Compound  Space group  System  Functional  Remark  Result
Ru2B3 on SiGe(110)  -  -  r2SCAN with HSE06 band edges  this method failed its lab check  barrier height ΦBn 0.54 eV; barrier height ΦBp 0.50 eV
Al₃BaGe₂  No. 12  -  r2SCAN  -  formation enthalpy -0.31 eV/atom
Na3GaRh2O6  C2/m  -  r2SCAN  -  distance to the convex hull 0.0 meV atom⁻¹; cohesive energy 4.43 eV/atom; ρ 5.76 g/cc
LuLa₃O₆  No. 6  -  AM05  -  calculated max. energy gap near EF 3.782 eV; calculated energy gap between occupied and unoccupied states 3.782 eV
NiLaCN  No. 129  -  r2SCAN  -  Drude plasma energy ħΩ_p 3.68 eV; r.m.s. Fermi speed 4.45 ×10⁵ m/s; product of electrical resistivity ρ and carrier mean free path λ 17.0 ×10⁻¹⁶ Ω m²; smallest principal plasma frequency 1.70 eV; largest principal plasma frequency 4.35 eV; electrical resistivity times electron mean free path (ρ·λ) for transport along the best axis 12.2 ×10⁻¹⁶ Ω m²
AgLaCaSi₃  No. 69  -  r2SCAN  -  unscreened plasma energy ħω_pl 3.1 eV; root-mean-square Fermi velocity 0.44 ×10⁶ m/s; logarithmic average phonon frequency ω_log 17 meV; root-mean-square phonon energy ħω_2 weighted by electron–phonon coupling 21 meV; electron-phonon coupling constant λ times mean square phonon energy 220 meV²; median phonon energy weighted by α²F(ω)/ω 16 meV
TaWSi4  P6422  -  r2SCAN  -  modulus of elasticity in shear 165 GPa; tensile modulus 394 GPa
InIrCa₂C  No. 123  -  r2SCAN  -  worst-axis resistivity scaling figure of merit ρ0 × λ 24.6 ×10⁻¹⁶ Ω m²
MoCrSe₄  No. 187  -  r2SCAN+rVV10  may be too low, without LO-TO splitting  max. phonon frequency 351 cm⁻¹
SnIn₂S  No. 31  with the lattice vectors of In₂SnSe  r2SCAN  -  average DOS within approximately ±0.2 eV of the Fermi level 0.130 states/eV per atom
Ta2GaC MAX phase  P63/mmc  -  PBEsol with spin–orbit coupling  -  resistivity ρa at room temperature 15 micro-ohm cm; electrical resistivity along the c axis at room temperature 58 micro-ohm cm
RbCsCO₃  No. 15  -  r2SCAN  -  nearest-neighbour C–O distance 1.29 Å; nearest-neighbour Rb–O distance 2.84 Å; nearest-neighbour Cs–O distance 3.12 Å
CsIBr₆  No. 12  -  r2SCAN+rVV10  -  electron density-of-states effective mass 2.6 m0; effective DOS Nc (T = 300 K) 1.1e+20 cm^-3; energy separation between the two lowest conduction bands 0.10 eV; mh 0.70 m0; DOS effective mass m*_DOS (holes) 1.4 m0; effective density of states in the valence band at room temperature 4.2e+19 cm^-3
Fe substituting for Al or Ga at the Al₀.₂₅Ga₀.₇₅N/GaN(0001) interface  -  2.85×10¹⁴/cm²  HSE06  -  E(Ga site, bulk GaN) − E(main interface site) 0.02 eV; impurity energy on the Ga sublattice in the first atomic plane of GaN, referenced to the principal interfacial site 0.01 eV; energy change on moving the impurity from the main interface site to the Ga site in the second atomic layer of Al₀.₂₅Ga₀.₇₅N 0.00 eV; E(Ga site, bulk Al₀.₂₅Ga₀.₇₅N) − E(main interface site) 0.00 eV
V₂YLaO₈  No. 119  at a temperature of 300 K  r2SCAN  -  size of cubic forces relative to harmonic forces in per cent for classical thermal motion 14; percentage contribution of four-phonon processes to the scattering of heat-carrying phonons 11; percentage of κ_lat carried by phonon coherences 7
GeS  P4/nmm  electrons  r2SCAN with spin–orbit coupling  The undoped crystal's own electrons and holes change the coefficient by 10 μV/K or more up to 10¹⁹ per cm³ at 900 K, and the second set's often at heavier doping and lower temperature too. Those values hang on the gap, and on giving electrons and holes the same relaxation time. r2SCAN usually makes a gap too narrow. HSE06 gives these bands a gap of 1.13 eV  300 K Seebeck coefficient when doped to 1e+18 carriers per cubic centimeter -501 μV K⁻¹; 300 K Seebeck coefficient when doped to 1e+19 carriers per cubic centimeter -312 μV K⁻¹; 300 K Seebeck coefficient when doped to 1e+20 carriers per cubic centimeter -184 μV K⁻¹; 300 K Seebeck coefficient when doped to 1e+21 carriers per cubic centimeter -83 μV K⁻¹
Bi₂MgO₆  No. 162  -  r2SCAN  -  effective mass of electrons 0.20 m0
Ag₃PO₄  No. 31  -  r2SCAN  -  bulk modulus B0 74 GPa
IrLi₂Sb  No. 216  -  HSEsol  -  volume per atom 14.5 Å³ per atom
YSeI  No. 59  -3% equibiaxial strain in (001)  rVV10  -  lowest zone-center optical phonon frequency (negative if imaginary) 39.04 cm⁻¹
FeAsTe  No. 14  -  r2SCAN  -  principal component of the electric field gradient at the tellurium site 13.2 ×10²¹ V/m²; quadrupole asymmetry parameter for tellurium 0.67
CrHfGe  No. 139  -  r2SCAN  -  Hf 5d PDOS at EF (states/eV/Hf atom) 0.45; Cr 3d PDOS at EF (states/eV/Cr atom) 0.46; Ge 4s PDOS at EF (states/eV/Ge atom) 0.020; Ge 4p PDOS at EF (states/eV/Ge atom) 0.11
Ca₅Si₂As₆  No. 55  -  r2SCAN  -  Pugh ratio (K/G) 1.68; speed of longitudinal sound waves 4.98 km/s; sound velocity vT (shear mode) 2.87 km/s; average acoustic velocity 3.19 km/s; Debye temperature TD 330 K; κL,min 0.72 W/m-K
CoAlGe  Pnma  -  r2SCAN  -  modulus of elasticity in shear 76.6 GPa; tensile modulus 194 GPa; Poisson's coefficient ν 0.26; ρ 6.18 g/cc; bulk modulus under hydrostatic loading 134 GPa; universal anisotropy index A^U 0.27